Calculations on Cs2ZrClBr5 (space group No. 107) with TPSSh yield a volume of the conventional unit cell (18 atoms) of 709.9 Å³.

With PBEsol, we obtain for ZnV2N4 (space group No. 227) a volume of the conventional unit cell of 551.5 Å³ and a number of atoms in the cell of 56.

Calculations on NbRhCoNi3 (space group R3m) with r2SCAN (remark: not the ground state) yield a volume of the conventional unit cell (hexagonal axes) of 218.5 Å³ and a number of atoms in the cell of 18.

With HSE06+D3(BJ), we obtain for HfSn2S4Se2 (space group No. 164) a volume of the conventional unit cell (Z = 1) of 202.9 Å³ and a volume per atom of 22.55 Å³.

Calculations on LiSr2(SO4)2(OH) (space group No. 1) with PBEsol yield a volume of the conventional unit cell of 569.7 Å³, a number of formula units Z of 3 and a volume per atom of 12.66 Å³.

With HSE06, we obtain for Ru2In3Pb (space group Fmmm) a volume of the conventional unit cell of 512.6 Å³, a number of formula units Z of 4 and a volume per atom of 21.36 Å³.

With HSE06, we obtain for ZrSiC2 (space group No. 160) a volume of the conventional unit cell (hexagonal axes, Z = 6) of 317.5 Å³.

With r2SCAN, we obtain for LaAg3O4 (space group Pm-3n) a volume of the conventional unit cell (Z = 2) of 228.8 Å³.